First-principles data

When Y3LuO3S3 (Pm) is calculated with MACE-MPA-0 (machine-learned potential), the unit-cell volume (10 atoms) is 194.9 Å³ and the volume per atom is 19.49 Å³. When PbMgGa2N4 (I-42m, no. 121) is calculated with r2SCAN, the unit-cell volume (16 atoms) is 209.4 Å³. We ran PBEsol on Ta2HfSi2C5 (P3m1, no. 156) and found that its unit-cell volume (Z = 1) is 127.9 Å³. When Al6Se3S2 (R-3m, no. 166) is calculated with PBEsol (remark: doubtful: it relaxed to a cell whose proportions differ from the given one's by over 8%), the unit-cell volume (hexagonal axes, 33 atoms) is 662.3 Å³ and the volume per atom is 20.07 Å³. When Ca2ZrO4 (Pbam, no. 55) is calculated with r2SCAN+rVV10, the unit-cell volume (Z = 2) is 183.3 Å³. When Na2CdSe2 (Iba2, no. 45) is calculated with HSE06, the unit-cell volume is 545.4 Å³ and the number of atoms in the cell is 20. When Ba2ThTe4 (Cmmm) is calculated with r2SCAN+rVV10, the unit-cell volume (Z = 2) is 652.5 Å³. We ran PBE on CsCl-type MnHg and found that its unit-cell volume is 36.25 Å³ and its number of atoms in the cell is 2.